compound, space group, method, remark, result
Bi4ThNa, "Cmcm, No. 63", r2SCAN+rVV10, -, cell volume V (24 atoms) 742.8 Å³
Ni2FeO3, "P-3m1, No. 164", SevenNet-l3i5 (machine-learned potential), not the ground state, cell volume V (6 atoms) 58.89 Å³; volume per atom 9.816 Å³